DFT results

r²SCAN+U+rVV10 predicts that Cr3 F8 In2 [P-1] has an exfoliation energy (E_exf) of 15.3 meV Å⁻², an E_exfoliation of 37 meV/atom, a monolayer ionization energy of 4.57 eV, a monolayer electron affinity χ of 2.40 eV and a layer thickness d (between outermost atomic centres) of 5.62 Å.